DFT results

C₁₂H₁₂Br₂CdN₂ [#15] / r2SCAN+rVV10 / unit cell volume (Z = 4) 1283 Å³